Simulation summary

Formula; Symmetry; Case; Method; Remark; Surface energy [J/m^2]
Cu2 Pt5 Y3; P4/mbm; (311) face; r2SCAN; -; 1.39
Mo5 Ta1; P-3m1; (11-20) face, 4.5 Å film; r²SCAN+SOC; doubtful: it includes the strain energy of another functional's geometry; 2.97
Au4 La3 Zn4; Immm; (001) face, Au-terminated, with 2 Zn beneath; r2SCAN; -; 1.03
Au5 La4 Y1; P4/mmm; (110) face, 10.4 Å film; r2SCAN; -; 0.81
Co1 Sn1; P213; (210) face; r2SCAN; -; 0.74
Mn2 Ni1; Pnma; (012) face; r2SCAN; -; 1.96
rubidium perrhenate (RbReO4); Pnma; (101) face; r²SCAN+rVV10; -; 0.25
Ge1 Ir2 P2 Si1; Pm; (101) face; r2SCAN; may be polar; 1.77
Hf15 O32 Os1; P1; (1-31) face; r2SCAN; -; 1.47
Al1 Ga2 N3; Cmc21; (110) face; r2SCAN; -; 2.11
Be3GePN5; P-4; (211) surface; r2SCAN; may be polar; 2.79
Ge3 Pt2 W1; Pmc21; (110) face, 10.1 Å film; HSE06; doubtful: it includes the strain energy of another functional's geometry; 1.68
Cu5 Pd1 Zn6; P-3m1; (10-10) face; r2SCAN; -; 1.43
Ir1 Sc3; Cmcm; (001) face; r²SCAN+rVV10; -; 1.34
Fe3 In3 Sn4; Im-3m; (110) face; r2SCAN; perhaps lowered by a distortion; 0.77
Pd4AuB; C2/m; (10-1) surface; r2SCAN; -; 1.41
K2 S3 Ti1; C2/c; (20-1) face; r2SCAN; -; 0.23
trigonal bismuth phosphate; -; (10-10) face; r²SCAN+rVV10; -; 0.66
C1 Fe1 Mn1; P63mc; (20-23) face, no spin; PBEsol; -; 3.49
SrPdAl3; I4mm; (100) surface, 6.5 Å film; optB88-vdW; doubtful: it includes the strain energy of another functional's geometry; 1.08
As1 Ge2 In1; I-42d; (100) face; r2SCAN; -; 0.67
TaNb9; P4/mmm; (101) surface, 6.4 Å film; r²SCAN+D3(BJ); -; 3.08
B2 S4 Sr1; P21/c; (120) face, terminated by 2 S, with SrS beneath; r2SCAN; -; 0.31
C6H8Cl2O4Pb2; P21/c; (001) surface, ending in Cl (out of HOCl) over PbH (out of PbHCO), half a plane of H, HCl (out of HOCl), O (out of HOCl), half a plane of H, CO (out of PbHCO), C, C, C, C, PbHCO, 2 H, HOCl, HO (out of HOCl) and 2 H; r²SCAN+rVV10; -; 0.36
Cd1 Cu2 Ge1 S1 Se3; Cm; (010) face, CuSe-terminated, with CdGeSeS beneath; r2SCAN; -; 0.54
Ba1 Cr1 Cu1 Te3; P21/m; (010) face, 10.5 Å film; optB88-vdW; doubtful: it includes the strain energy of another functional's geometry; 0.68
(C2H6)(CH4)(HCl)2(PBrF2); P-1; (1-10) face; r²SCAN+rVV10; perhaps lowered by a distortion; 0.09
Cu3 I1 In7 Te12 Tl1; R3; (01-12) face; r²SCAN+rVV10; may be polar; 0.44
Na4LiH5; Immm; (011) surface; r2SCAN; -; 0.32
Cd2 Tm1; P6/mmm; (10-11) face, Cd-terminated, with Tm beneath; r2SCAN; -; 0.99
Ba6 F42 K1 Si6 Ta1; R-3; (14-50) face; r2SCAN; -; 0.33
Mn3Ni5; Cmmm; (001) surface; r2SCAN; -; 2.35